DFT results

Within r2SCAN+rVV10, orthorhombic Cs2KNaSe2 (space group Ibam, orthorhombic) is found to have a mean net atomic charge of Cs from Bader analysis of 0.74 e, a mean net atomic charge of K from Bader analysis of 0.75 e, a mean net atomic charge of Na from Bader analysis of 0.82 e and a mean net atomic charge of Se from Bader analysis of -1.53 e.
Within r2SCAN shifted to the HSE06 gap + SOC, cubic Rb2PbUO6 (space group Fm-3m, cubic) is found to have a long-wavelength refractive index of 2.24, a high-frequency dielectric constant of 5.02, a refractive index at 589 nm of 2.41, a photon energy at which the direct absorption coefficient reaches 1 μm⁻¹ of 2.64 eV, a calculated onset energy in excess of the band gap Eg of 0.05 eV and a photon energy at which the direct absorption coefficient reaches 10 μm⁻¹ of 2.87 eV.
Within r2SCAN+rVV10, rhombohedral Y7OsBr12 (space group R-3, rhombohedral) is found to have a spin contribution to the total magnetic moment with SOC of 0.92 μB per formula unit.
Within DFT (r2SCAN), monoclinic CsAg2HfF8 (space group C2/m, monoclinic) is found to have a V/N of 18.8 Å^3/atom.